First-principles data

PBEsol gives Ga₂Al₃As₃Sb₂ (space group I4̄m2, no. 119) a bulk modulus B0 of 62 GPa.
r²SCAN shifted to the HSE06 gap predicts that CaCeNb₂O₈ (space group I4̄, no. 82) has an optical absorption edge at 1 μm⁻¹ (direct transitions only) of 3.26 eV, a computed absorption edge offset above Eg of 0.04 eV, an optical absorption edge at 10 μm⁻¹ (direct transitions only) of 3.36 eV, a direct contribution to the absorption coefficient at 589 nm of 0.00 per μm and an ideal solar cell efficiency for a 0.5 μm thick absorber with direct absorption only of 2.5 %.
r²SCAN+rVV10 with HSE06 band edges predicts that orthorhombic YCuS₂(100) contacted by hexagonal Zr(101̄1) (remark: this method failed a lab check: a barrier's change between two metals on one substrate) has a Schottky barrier to the conduction band of 0.74 eV and a Schottky barrier to the valence band of 1.91 eV.
r²SCAN gives the (131) surface of BaMnO₂Se (space group Cmcm, no. 63) (terminated by MnO over O, from the bulk band edges) a surface ionization energy of 4.9 eV.
CAM-B3LYP gives K₃AlGa₂O₆ (space group C2/m, no. 12) a volume of 12 Å³ per atom.
r²SCAN + spin-orbit coupling predicts that MgHgSe₂ (space group P3m1, no. 156) (remark: The undoped crystal's own electrons and holes change the coefficient by 10 μV/K or more up to 10¹⁸ per cm³ at 600 K and up to 10¹⁹ at 900 K, and the second set's often at heavier doping and lower temperature too. Those values, of which some even have their sign reversed, hang on the gap, and on giving electrons and holes the same relaxation time. r2SCAN usually makes a gap too narrow. HSE06 gives these bands a gap of 1.03 eV) has an intrinsic carrier conc. (T = 600 K) of 3.2e+16 cm⁻³ and an intrinsic carrier conc. (T = 900 K) of 5.1e+17 cm⁻³.
HSE06 gives K₂PbCeS₄ (space group P2/m, no. 10) a computed Eg (direct) of 1.48 eV, a computed band gap with SOC of 1.25 eV and a computed minimum direct band gap with spin-orbit coupling of 1.36 eV.
r²SCAN+rVV10 gives the cubic PbSe(111)/rhombohedral Bi₂Se₃(0001) interface a work of separation W_sep of 0.341 J/m2 and a shortest distance across the interface of 3.39 Å.